Q: What does r²SCAN+rVV10 give for C6H8O4Zn (space group P-1, triclinic)?
A: The stacking period per layer in the parent crystal is 10.91 Å and the shortest interatomic distance between layers is 2.37 Å.